Simulation summary

Na2Bi2US6 (space group C2/m)
functional: r²SCAN+rVV10
magnetic moment: 0.0 μB/atom